Computed values

| crystal | space group | theory | absorption cross section per particle volume (C_abs/V) for a small sphere immersed in water, 400 to 700 nm [μm²/μm³] | absorption cross section per particle volume (C_abs/V) for a small sphere immersed in water, 700 to 1350 nm [μm²/μm³] |
|---|---|---|---|---|
| NbCo4Ga | No. 216 | DFT-r2SCAN | 11 | 3.5 |
| Ti2PdPt5 | No. 55 | DFT-r2SCAN | 6.2 | 2.1 |
| Ag3Bi2SnSe6 | C2/m | DFT-r2SCAN | 6.5 | 2.5 |
| SrGa2H2 | P-3m1 | DFT-r2SCAN | 8.8 | 1.7 |
| tricopper silicide | No. 59 | DFT-r2SCAN | 17 | 5.4 |
| Ba3Sn2Bi3 | No. 12 | r2SCAN+rVV10 | 15 | 5.8 |
| Sr6AgZn5 | No. 65 | DFT-r2SCAN | 38 | 7.0 |
| LaCu2Al | No. 166 | DFT-r2SCAN | 25 | 4.8 |
| Mg4Sn5 | No. 139 | DFT-r2SCAN | 5.8 | 1.8 |
| Cs2NaGeSb2 | No. 72 | r2SCAN+rVV10 | 11 | 3.1 |
| Sc2Zn16Ge | No. 160 | DFT-r2SCAN | 8.4 | 4.1 |
| TaW2Mo3 | P4/mmm | DFT-r2SCAN | 10 | 4.1 |
| CaCu2GaAl | No. 129 | DFT-r2SCAN | 29 | 3.3 |
| La6Sn2ON | No. 225 | r2SCAN+rVV10 | 19 | 9.0 |
| ScMg2Cu3 | P4/mmm | DFT-r2SCAN | 27 | 3.6 |
| ErRh4B4 | P42/nmc | DFT-r2SCAN | 14 | 5.2 |
| ScZrPd2Zn2 | No. 164 | DFT-r2SCAN | 19 | 5.7 |
| Ir3Pt | P4/mmm | DFT-r2SCAN | 7.4 | 1.6 |
| LaPdZn2Ga | No. 44 | DFT-r2SCAN | 25 | 4.7 |
| Ca2Zn4AlGe3 | P-4m2 | DFT-r2SCAN | 9.3 | 7.1 |
| CaGa2 | No. 194 | DFT-r2SCAN | 9.2 | 1.2 |
| CaMg5 | Cmmm | DFT-r2SCAN | 15 | 2.1 |
| NiSn | No. 55 | DFT-r2SCAN | 17 | 5.8 |
| YPt3 | P63/mmc | DFT-r2SCAN | 9.6 | 6.0 |
| Ti3Ir4Zn | Pmma | DFT-r2SCAN | 8.5 | 4.4 |
| RhGaSn3 | C2/m | DFT-r2SCAN | 9.7 | 3.4 |
| LaPt4Cu | No. 187 | DFT-r2SCAN | 14 | 4.2 |
| Co2NiSb6 | P-31m | DFT-r2SCAN | 9.2 | 3.1 |
| ScHf2Pt2 | No. 127 | DFT-r2SCAN | 19 | 4.7 |
| Ca6Sb3O2 | No. 139 | r2SCAN+rVV10 | 3.9 | 13 |
| HfTaCAs | No. 164 | DFT-r2SCAN | 15 | 5.0 |
| Ba3Pt2Sb3 | Cmcm | r2SCAN+rVV10 | 18 | 5.2 |